DFT results

compound & system & functional & remark & ε(+1/−1) − E$_{v}$ [eV] & E$_{c}$ − ε(+1/−1) [eV] \\
\hline
post-perovskite magnesium metagermanate & Sb incorporated on the Ge sublattice & DD-RSH-CAM & further charges may be stable & 5.58 & 0.66 \\